Computed values

When SbTeI (antimony telluride iodide) (space group P3m1, no. 156) is calculated with rVV10, the cell volume V (Z = 1) is 111.7 Å³.
We ran r2SCAN on Zn3N2 (trizinc dinitride) (space group C2/m, no. 12) and found that its unit cell volume (30 atoms) is 328.7 Å³.
When TlI (space group Cmcm) is calculated with rev-vdW-DF2, the conventional cell volume (Z = 4) is 311.7 Å³ and the volume per atom is 38.96 Å³.
When the Ti-Nb-Ru-Al compound TiNbRu2Al4 (space group P-4m2, no. 115) is calculated with revPBE, the conventional cell volume is 122.1 Å³ and the number of formula units Z is 1.
When Cd3Hg3S4Se2 (space group P3m1) is calculated with PET-OMAD-S (machine-learned potential), the cell volume V (Z = 1) is 313.6 Å³.
We ran r2SCAN on the Li-Ca compound Li2Ca (space group P63/mmc, no. 194) and found that its cell volume V (Z = 2) is 174.1 Å³ and its volume per atom is 29.01 Å³.
We ran PBEsol on Ru5Cu3 (space group Im-3m) and found that its volume of the unit cell is 206.3 Å³ and its number of atoms in the cell is 16.
We ran PBEsol on cadmium tin antimonide (CdSnSb2) (space group Pmm2, no. 25) and found that its conventional cell volume is 137.1 Å³, its number of formula units Z is 1 and its volume per atom is 34.27 Å³.
We ran r2SCAN+D3(BJ) on copper telluride (Cu2Te3) (space group R-3m, no. 166) and found that its volume of the unit cell (hexagonal axes, 15 atoms) is 328.8 Å³.
When the In-Cd compound In2Cd (space group I4/mmm, no. 139) is calculated with PBE+D4, the unit cell volume (6 atoms) is 152.1 Å³ and the volume per atom is 25.34 Å³.
We ran r2SCAN+rVV10 on KTl2GaF6 (space group R-3) and found that its cell volume (hexagonal axes) is 496.5 Å³ and its number of atoms in the cell is 30.
When elpasolite GaKRb2F6 (space group Fm-3m, no. 225) is calculated with PBEsol, the volume of the unit cell is 680.5 Å³, the number of formula units Z is 4 and the volume per atom is 17.01 Å³.
We ran OFR2 on the Sr-Pd-Li compound Sr2PdLi (space group P4/mmm, no. 123) and found that its volume of the unit cell is 121.5 Å³, its number of atoms in the cell is 4 and its volume per atom is 30.36 Å³.
We ran HSE06 on BiLa2SbO8 (space group I-4, no. 82) and found that its volume of the unit cell is 350.6 Å³ and its number of atoms in the cell is 24.
When CO2 (carbon dioxide) (space group Pbcn, no. 60) is calculated with HSE06+D3 (remark: doubtful: two programs disagree under rVV10), the volume of the conventional unit cell (Z = 4) is 188.5 Å³.
We ran r2SCAN on the Gd-Ni-Hg compound Gd3Ni2Hg2 (space group Cmmm, no. 65) and found that its cell volume V is 309.0 Å³ and its number of formula units Z is 2.
When bct elemental silicon (space group I4/mmm, no. 139) is calculated with LDA, the unit cell volume (8 atoms) is 166.9 Å³ and the volume per atom is 20.86 Å³.
We ran RPBE on the Au-Sn compound AuSn2 (space group I4/mmm, no. 139) and found that its cell volume (Z = 2) is 150.4 Å³.
We ran r2SCAN+D3(BJ) on C9H3F2NO2S (space group C2/c) and found that its cell volume V (144 atoms) is 1666 Å³ and its volume per atom is 11.57 Å³.
We ran SG4 on C14H14I6Sn (space group Cc, no. 9) and found that its unit cell volume is 2502 Å³ and its number of atoms in the cell is 140.
When VTaNbC3 (space group P3m1) is calculated with r2SCAN, the unit cell volume (Z = 1) is 62.92 Å³.
When NaHCl2 (space group C2/m, no. 12) is calculated with r2SCAN+rVV10, the unit-cell volume is 166.7 Å³ and the number of formula units Z is 2.
When the W-Co compound W2Co (space group Fmmm, no. 69) is calculated with LDA, the unit cell volume is 161.6 Å³, the number of atoms in the cell is 12 and the volume per atom is 13.46 Å³.
When InB2Sb3 (space group Fmm2) is calculated with rVV10, the unit-cell volume (Z = 4) is 644.1 Å³ and the volume per atom is 26.84 Å³.